DFT results

r2SCAN + SOC run on BaCuScSe3 in Cmcm, electrons (remark: The undoped crystal's own electrons and holes change the coefficient by 10 μV/K or more up to 10¹⁸ per cm³ at 900 K, and the second set's often at heavier doping and lower temperature too. Those values hang on the gap, and on giving electrons and holes the same relaxation time. r2SCAN usually makes a gap too narrow. HSE06 gives these bands a gap of 1.37 eV) finished: Seebeck coefficient S at room temperature and doping concentration 1e+18 cm⁻³ = -464 uV/K, Seebeck coefficient S at room temperature and doping concentration 1e+19 cm⁻³ = -270 uV/K, Seebeck coefficient S at room temperature and doping concentration 1e+20 cm⁻³ = -105 uV/K, Seebeck coefficient S at room temperature and doping concentration 1e+21 cm⁻³ = -31 uV/K
r2SCAN run on Na2CsNbO4 in I-42m, (001) biaxial strain, ε = -2% finished: lowest zone-centre optic mode frequency (negative when imaginary) = 91.27 1/cm, average electronic part of the relative permittivity = 2.853, static refractive index n(0) averaged over directions = 1.689, Δn (ne − no) = 0.011
PBEsol run on ordered Hf0.25Zr0.75C in Pm-3m finished: electrical resistivity at 300 K = 16.9 μΩ·cm
r2SCAN run on BaP3 in C2/m, calculated at 300 K finished: lattice thermal conductivity κL = 3.1 W m⁻¹ K⁻¹, lattice thermal conductivity without isotope scattering = 3.1 W m⁻¹ K⁻¹, lattice contribution to the thermal conductivity with 100 nm grains = 2.0 W m⁻¹ K⁻¹, thermal diffusivity of the lattice = 2.1 mm²/s, isochoric heat capacity per unit volume = 1.50 MJ/(m³ K), heat-capacity-weighted anharmonic linewidth-to-frequency ratio in percent = 1.5